Calculations on YAuAl3 (space group I4mm) with r2SCAN yield a computed E_gap with SO coupling of 0.00 eV.
Calculations on HfRh2Zn intermetallic (space group P4/mmm) with r2SCAN yield a computed E_gap with SO coupling of 0.00 eV.
With r2SCAN, we obtain for Cm2O2(CO3) (space group Cmcm) a computed E_gap with SO coupling of 3.08 eV.
With r2SCANh, we obtain for Zn8Ge6IrNbO24 (space group P-1) a computed E_gap with SO coupling of 1.59 eV and an energy relative to competing phases of 124 meV/atom.